At the r2SCAN level, Sn$_{2}$Hf$_{6}$As (space group #189) shows a states at the Fermi level of 0.30 per eV per atom.

According to r2SCAN, Ga$_{2}$Ag$_{4}$Mg (space group #139) has a volume of 18 Å³ per atom.

According to HSE06, the Cu$_{\mathrm{Mo}}$ defect in Al$_{5}$Mo (space group #182) (1 out of 8) has a density of states within about 0.4 eV of the Fermi level of 0.184 states/eV per atom.

At the r2SCAN+rVV10 level, a (010) slab of SnMgAsP (space group #24) shows a surface energy of 0.9 J/m².

According to HSE06, VHfSi$_{2}$O$_{7}$ (space group #5) has a theoretical band gap of 3.5 eV.

According to r2SCAN+rVV10 shifted to the HSE06 gap, CdCa$_{5}$Se$_{6}$ (space group #12) has an onset of direct absorption at 1 per μm of 3.01 eV, a theoretical onset above band gap of 0.02 eV, an onset of direct absorption at 10 per μm of 3.84 eV, a direct absorption at 589 nm of 0.00 per μm and an efficiency of an ideal solar cell 0.5 μm thick by direct absorption of 4.4 %.

At the PBEsol level, CaLaCu (space group Cmcm) shows a lowest optical phonon at the zone centre (negative if imaginary) of 57.03 cm⁻¹.

At the r2SCAN level, NbSc$_{5}$C$_{4}$ (space group #12) shows a volume of 15 Å³ per atom.

At the r2SCAN level, Lu15ScO24 (space group C2) shows a volume of 14 Å³ per atom.

According to r2SCAN+rVV10, SrThSb (space group I4/mmm) has a density of 7.32 g/cm³, an energy above competing phases of 47 meV/atom, a cohesive energy of 4.60 eV/atom and a states at Fermi level of 0.49 per eV per atom.

According to PET-OMat-S (machine-learned potential), Al$_{2}$InFe$_{3}$ (space group #123) has a volume of 14 Å³ per atom.

At the r2SCAN level, LaSbO$_{3}$ (space group #160) shows an energy above hull of 122 meV/atom, a cohesive energy of 5.53 eV/atom, a density of 4.95 g/cm³ and a formation energy with spin-orbit coupling of -2.525 eV/atom.